According to SevenNet-l3i5 (machine-learned potential), AgPtCuAl [Pmmm] has a unit cell volume (4 atoms) of 59.03 Å³ and a volume per atom of 14.76 Å³.
At the SevenNet-l3i5 (machine-learned potential) level, TlTaO₃ [Pbcm] shows a cell volume V of 389.8 Å³, a number of formula units Z of 4 and a volume per atom of 19.49 Å³.
At the PET-OMat-S (machine-learned potential) level, Co₄Ni [Immm] shows a volume of the conventional unit cell of 108.4 Å³, a number of atoms in the cell of 10 and a volume per atom of 10.84 Å³.
According to PBEsol, Mn₃FeNi₄ [P4/mmm] has a conventional cell volume (Z = 1) of 92.74 Å³ and a volume per atom of 11.59 Å³.